Computed values

r2SCAN+rVV10 run on Ag₂CdSiSeS₃ (Pmn2₁) finished: shear modulus = 14 GPa, elastic modulus = 40 GPa
r2SCAN with HSE06 band edges run on Sn₃Ir in contact with SiO₂ (remark: a learned potential made the glass; doubtful) finished: φBp = 4.963 eV
HSE06 run on Rh₃(AsO₄)(PO₄)₂ (Cmcm) finished: theoretical VBM–CBM gap = 2.40 eV
r2SCAN run on ScSeF (Cmcm) finished: average volume per atom = 18.3 A^3/atom
HSE06+SOC run on Nb2Ir2InSb (I-42d), holes finished: thermoelectric power at 900 K and a carrier density of 1e+18 cm⁻³ = 577 μV/K, thermoelectric power at 900 K and a carrier density of 1e+19 cm⁻³ = 452 μV/K, thermoelectric power at 900 K and a carrier density of 1e+20 cm⁻³ = 267 μV/K, thermoelectric power at 900 K and a carrier density of 1e+21 cm⁻³ = 134 μV/K
r2SCAN run on CrRuIrGa (F-43m) finished: Cr-projected spin moment magnitude from a calculation with spin-orbit coupling = 2.35 μB
r2SCAN+rVV10 run on CsTlTe2 (I4/mcm) finished: formation energy from the elements = -0.70 eV/atom
r2SCAN run on PbNb(PO4)2 (C2/m) finished: valence-band separation Ev1 − Ev2 within the VBM spin channel = 2.88 eV